Calculated properties

At the r2SCAN meta-GGA level, Ca2Pd6GeB (#166) shows a number of electrons in occupied 4d states per Pd atom of 9.4, a centroid of the occupied Pd 4d PDOS (E_F = 0) of -3.16 eV, a number of electrons in occupied 4s states per Ge atom of 1.4, a centroid of the occupied Ge 4s PDOS (E_F = 0) of -9.32 eV, a number of electrons in occupied 4p states per Ge atom of 3.1 and a centroid of the occupied Ge 4p PDOS (E_F = 0) of -3.37 eV.
At the r2SCAN meta-GGA level, Ca3PdGa3Si2 (P-62m) shows a free-carrier plasma frequency of 3.46 eV, an rms electron group velocity at E_F of 5.62 ×10⁵ m/s, a bulk resistivity × electron mean free path of 25.5 ×10⁻¹⁶ Ω m², a smallest principal plasma frequency of 2.87 eV, a ħω_p (max) of 3.72 eV and a best-axis ρλ of 23.3 ×10⁻¹⁶ Ω m².
According to DFT (PBEsol), Mn2Pt2Ni7 (#12) has a formation energy per atom of -0.04 eV per atom.
At the r2SCAN+U level, Na2NiV2O4F6·2H2O (#14) shows a modulus of rigidity of 26.9 GPa, a modulus of elasticity of 68.5 GPa, a Poisson ratio of 0.27, a density of 3.20 g/cm^3, an incompressibility K of 48.9 GPa and a universal anisotropy of 0.62.
At the HSE06 hybrid DFT level, substitutional Si on the Al site in AgAlSnSe4 (#74) (substituted fraction x = 1/4) shows a ΔE_sub of 2.21 eV.
According to r2SCAN+rVV10, a-Si0.82Al0.18OxNy (N/(N+O) = 0.73) (remark: a learned potential made the glass) has a density of 2.93 g/cm^3.
At the r2SCAN meta-GGA level, Mn2Pd3Au2 (#12) shows an average Bader volume per Mn atom of 11.1 Å3, an average Bader volume per Pd atom of 16.3 Å3 and an average Bader volume per Au atom of 19.2 Å3.
At the r2SCAN meta-GGA level, ZrCu7In5 (#44) shows a d_NN(Cu–Cu) of 2.52 Å, a first-neighbor distance r(Cu–In) of 2.59 Å and a first-neighbor distance r(Zr–In) of 2.96 Å.
At the r2SCAN+rVV10 level, rutile IrO2(110)/hexagonal NbN(10-10) shows a W_sep of 1.75 J m-2, a closest atomic contact across the interface of 2.09 Å and a Φ(IrO2) − Φ(NbN) of 0.546 eV.
At the r2SCAN+U+rVV10 level, C14H28CoNa2O20 (P-1) shows a bandgap pressure coefficient α_P of -43.2 meV/GPa, a computed slope of E_g versus the natural logarithm of volume of 1.08 eV, a computed V(∂E_g^dir/∂V) of 0.37 eV and an incompressibility K of 24.9 GPa.
At the r2SCAN+rVV10 level, C14H16N6NiO4S2 (#2) shows a B/G of 1.94, a longitudinal wave speed c_L of 3.88 km/s, a speed of sound (transverse waves) of 2.15 km/s, a mean sound speed of 2.39 km/s, a characteristic Debye temperature Θ of 328 K and a minimal lattice thermal conductivity (k_min) of 0.97 W/m·K.
At the r2SCAN meta-GGA level, AgZn2InS4 (#121) shows a one-dimensional rms displacement of Ag atoms at 0 K of 0.052 Å, a one-dimensional rms displacement of Zn atoms at 0 K of 0.049 Å, a one-dimensional rms displacement of In atoms at 0 K of 0.041 Å and a one-dimensional rms displacement of S atoms at 0 K of 0.051 Å.
At the r2SCAN+U level, BaTb2NiO5 (#71) shows a mean Bader effective charge Q_B of Ba of 1.55 e, a mean Bader effective charge Q_B of Tb of 2.13 e, a mean Bader effective charge Q_B of Ni of 1.25 e and a mean Bader effective charge Q_B of O of -1.41 e.
At the r2SCAN+rVV10 level, a-Hf0.53Zr0.47OxNy (N/(N+O) = 0.25) (remark: a learned potential made the glass) shows a harmonic specific heat at 100 K of 0.132 J g⁻¹ K⁻¹, a harmonic specific heat at 150 K of 0.199 J g⁻¹ K⁻¹, a harmonic specific heat at 200 K of 0.251 J g⁻¹ K⁻¹, a harmonic specific heat at 250 K of 0.290 J g⁻¹ K⁻¹, a harmonic specific heat at 300 K of 0.319 J g⁻¹ K⁻¹ and a harmonic specific heat at 400 K of 0.355 J g⁻¹ K⁻¹.
According to r2SCAN meta-GGA, Ca3(BO3)2 (R-3c) has a per cent change in a-axis length for a unit-cell volume change of 1 per cent of 0.16 and a Δc/c (%) per 1% ΔV/V of 0.68.
According to r2SCAN+rVV10 with HSE06 band edges, hexagonal ZnO(10-10) deposited on wurtzite-derived Zn2PN3(100) has a hole barrier from ZnO into Zn2PN3 of -0.67 eV and an electron barrier from Zn2PN3 into ZnO of -2.36 eV.
At the r2SCAN+rVV10 level, BaSrSb2As2 (#6) (remark: metallic, and in good metals electrons carry most of the heat) shows a B/G of 1.71, a longitudinal wave speed c_L of 3.57 km/s, a speed of sound (transverse waves) of 2.05 km/s, a mean sound speed of 2.27 km/s, a characteristic Debye temperature Θ of 217 K and a minimal lattice thermal conductivity (k_min) of 0.44 W/m·K.
According to r2SCAN+rVV10, hexagonal MoN(10-11)/CdSb-type ZnAs(001) (remark: this method failed a lab check: work of separation) has a W_sep of 1.96 J m-2.
At the r2SCAN meta-GGA level, CsTbP4O12 (#4) (remark: 4f levels left out) shows a computed band gap of 6.11 eV.
At the r2SCAN+rVV10 level, Ag2CdSnTe3S (#8) shows an effective mass of electrons at an angle of 17° to the crystallographic a axis of 0.080 m0, a m_e* along b of 0.097 m0 and an effective mass of electrons at an angle of 17° to the normal of the ab plane of 0.10 m0.
At the BLYP level, ordered Ta0.5Nb0.5Co3 (#123) (1:1 superlattice) shows a density of states within about 0.4 eV of the Fermi energy of 0.999 states/eV per atom.
According to r2SCAN+rVV10, Nd3AgSiSe7 (#173) has an average on-site force constant of Ag of 94 N/m, an average on-site force constant of Nd of 102 N/m, an average on-site force constant of Si of 245 N/m and an average on-site force constant of Se of 117 N/m.
At the r2SCAN meta-GGA level, dilute substitutional B on the Ge site in YPd2Ge2 (#139) shows a dissolution enthalpy under solute-saturated conditions of 1.14 eV and a change in volume on solute incorporation of -12.0 Å³ per solute atom.
At the r2SCAN meta-GGA level, PtAgB (#166) shows an average imaginary part of the interband relative permittivity (800–2500 nm) of 37.